Simulation summary

InP:Mg ([Mg] = 2×10¹³ cm⁻³, ε = +0.5%); VASP (PBEsol) (remark: the next with an even envelope); splitting to the next level: 19.7 meV
+0.35%-strained Si with Al doping of 1 × 10¹⁵ cm⁻³; VASP (PBEsol) (remark: the next with an even envelope); splitting to the next level: 23.6 meV